Cs2NiCrS4 (Fddd) / HSE06 hybrid DFT / magnitude of the largest Cr magnetic moment within atomic spheres: 1.50 μB / magnitude of the largest Ni magnetic moment within atomic spheres: 1.17 μB
orthorhombic Ta3W2Mo (Cmmm, orthorhombic) / r2SCAN meta-GGA / bandgap calculated with spin–orbit coupling (SOC): 0.00 eV